Computed values

According to r²SCAN+U, NiTiMoO6 [P21/c] has a cell volume V of 383.0 Å³ and a number of formula units Z of 4.
At the PET-MAD-S 1.6 (machine-learned potential) level, B5P2AsSb2 [R3m] shows a cell volume (hexagonal axes) of 875.7 Å³ and a number of atoms in the cell of 60.
According to r²SCAN+D3(BJ)-ATM, orthorhombic Ca$_{2}$ZrO$_{4}$ [Pbam] has a unit cell volume of 183.7 Å³ and a number of atoms in the cell of 14.
At the GFN1-xTB (tight binding) level, rhombohedral In$_{3}$BP$_{3}$As [R3m] shows a unit cell volume (hexagonal axes) of 557.6 Å³ and a number of atoms in the cell of 24.
At the r2SCAN meta-GGA level, MgNi3H [Pm-3m] shows a unit-cell volume of 48.65 Å³ and a number of formula units Z of 1.
At the SCAN level, BeHg3TeS3 [Amm2] shows a cell volume (Z = 2) of 393.4 Å³.
At the HSE06 hybrid DFT level, orthorhombic Mg$_{3}$TeSe$_{2}$ [Immm] shows a unit cell volume of 266.6 Å³ and a number of formula units Z of 2.
According to GFN1-xTB (tight binding), tetragonal In$_{5}$P$_{2}$As$_{2}$Sb [I$\bar{4}$m2] has a unit-cell volume of 571.2 Å³, a number of atoms in the cell of 20 and a volume per atom of 28.56 Å³.